Computed values

## ordered CdTe0.25S0.75 (P-43m, #215)
DFT-LDA results
density: 5.348 g/cm³
mean distance to the nearest neighbour: 2.549 Å
lattice constant a: 5.935 Å
mean distance from S to its 4 nearest neighbours: 2.524 Å
mean distance from Te to its 4 nearest neighbours: 2.719 Å